Calculated properties

Within r2SCAN, ScOF [F-43m, no. 216] is found to have a volume of the unit cell of 129.4 Å³, a number of formula units Z of 4 and a volume per atom of 10.79 Å³.